| Formula | Method | Remark | VBO (barrier for holes from 4H-SiC into Ho0.6Sc0.4O1.5) [eV] |
|---|---|---|---|
| a-Ho0.6Sc0.4O1.5 on top of 4H-SiC | r2SCAN with hybrid band edges | a learned potential made the glass; 4f levels left out | 2.496 |